Calculated properties

According to r²SCAN, a (001) slab of Li3Sc3Mo4S14 (space group P1) has a surface energy per unit area of 0.07 J/m2.
According to PET-OMAD-S (machine-learned potential), Hf4RhIn (space group P4/mmm) has a polycrystalline shear modulus in the Voigt-Reuss-Hill approximation of 43.88 GPa, an E_VRH of 116.8 GPa, a C11 of 181.2 GPa, a C12 of 77.02 GPa, a C13 of 103.3 GPa and a C33 of 119.3 GPa.
At the r²SCAN+U level, betaII-Li2CoSiO4 shows a bulk elastic modulus of 101 GPa.
According to HSE06, Ti on Zr's site next to interstitial F in monoclinic ZrO2 (space group P21/c) (remark: Ti_Zr–F_i can rearrange into a lower defect) has an ε(-/2-) − E_v of 3.88 eV and an E_c − ε(-/2-) of 1.33 eV.
According to GGA-PBEsol, AgCuSb (space group F-43m) (-4.5% biaxial strain in the (001) plane) has a lowest zone-centre optic mode frequency (negative when imaginary) of 85.25 1/cm.
According to GW (G0W0@HSE06), Rb2HgSe (space group Fm-3m) has a theoretical min. direct gap of 3.050 eV.
According to r²SCAN, wurtzite BeSe (space group P6_3mc) has a largest linear electro-optic coefficient of 0.45 pm/V and a max. EO figure of merit n³r/ε_r (ε_r parallel to the field) of 0.78 pm/V.
According to PBEsol0, MgCd4SSe4 (space group R3m) has a theoretical min. direct gap of 2.376 eV.
At the HSE06 level, InSnSe3 (space group P-1) shows a theoretical E_gap of 0.00 eV.
According to r²SCAN, V2CrMn (space group F-43m) has a net magnetization of 0.09 μB per atom.
At the r²SCAN+rVV10 with HSE06 band edges level, I41/a BaMoO4(001) on P-43m Cu3VS4(100), fit 2 shows a VBO (BaMoO4 − Cu3VS4) of -2.89 eV and a CBO (BaMoO4 − Cu3VS4) of 0.635 eV.
According to GGA-PBEsol, Y3SbSe2 (space group Immm) has a near-Fermi-level density of states (DOS, window half-width ≈ 0.2 eV) of 0.425 states/eV per atom, a polycrystalline shear modulus in the Voigt-Reuss-Hill approximation of 41.00 GPa, an E_VRH of 104.6 GPa, a Poisson's ratio (Voigt–Reuss–Hill average) of 0.276, a polycrystalline longitudinal sound velocity of 4.674 km/s and a polycrystalline transverse sound velocity of 2.600 km/s.